With r²SCAN, we obtain for orthorhombic CoPd$_2$Ni$_5$ (Immm) a volume of the unit cell (Z = 2) of 190.5 Å³.